{"compound": "Fe9BeAl17", "space_group": "I4mm", "method": "PBEsol, quasi-harmonic to first order", "PBEsol coefficient of linear thermal expansion (CLTE) at room temperature, averaged over the three axes [10⁻⁶/K]": 10.2, "DFT-PBEsol average linear TEC in the range 300–1000 K [10⁻⁶/K]": 11.5, "average Grüneisen parameter at room temperature (PBEsol)": 1.61, "αV BT (300 K, PBEsol) [MPa/K]": 4.62}